CuAu-type NiPt by r²SCAN, from the optical spectrum -> Drude plasma energy ħω_p 7.28 eV
SrNi4In6 (I-42m) by r²SCAN -> ρ × λ (worst axis) 37.3 ×10⁻¹⁶ Ω m²
Y6As5 (C2/m), gap: HSE06 by PBEsol, with independent particles -> absorber thickness for OD = 3 at λ = 193 nm 50 nm, real part of the film's complex refractive index at 193 nm 1.62, k (film, λ = 193 nm) 2.14
AgHg2AlTe4 (I-42m) by r²SCAN+rVV10 -> volume per atom 32 Å³/atom
Sc4C2SSe (P-6m2), (11-20) surface, 8.6 Å film by r²SCAN+SOC (remark: doubtful: it includes the strain energy of another functional's geometry) -> surface energy γ 1.7 J m-2
GdCuO2 (R-3m), at 600 K by r²SCAN -> cubic-to-harmonic force ratio in percent at classical thermal displacements 28, % of heat-carrying phonon scattering from 4ph processes 25, coherences' conductivity κ_C as a percentage of total lattice thermal conductivity 3
SrPb2O2Se (P21/m), calculated at 600 K by r²SCAN -> median group velocity of heat-carrying phonons along the direction of highest thermal conductivity 1.5 km s⁻¹, median relaxation time of heat-carrying phonons along the highest-κ direction 1.4 ps
quartz (silicon dioxide) (P3221), S–Zr complex (S_O–Zr_Si) by HSE06 -> ε(+1/0) − E_v 2.22 eV, E_c − ε(+1/0) 5.57 eV, ε(0/-1) − E_v 7.06 eV, E_c − ε(0/-1) 0.73 eV
Ba2ScF8 (C2/m) by r²SCAN -> electron effective mass along the c axis 2.1 m_e, conduction-band effective mass along b 32 m_e
SrHgRuO5 (P63/m) by r²SCAN -> total magnetic moment per atom 0.0 μB/atom
AuAsSe4 (P-1) by r²SCAN+rVV10 -> ⟨V_Bader⟩(Au) 25.3 Å³, ⟨V_Bader⟩(As) 18.2 Å³, ⟨V_Bader⟩(Se) 31.9 Å³
C14H15IO4S (P-1) by r²SCAN+rVV10 -> magnitude of the I quadrupole coupling constant 1787 MHz, highest nuclear quadrupole resonance frequency of iodine 536 MHz